We ran r2SCAN on Mg<sub>5</sub>Ir<sub>3</sub> (space group No. 65) and found that its unit cell volume (16 atoms) is 249.9 Å³.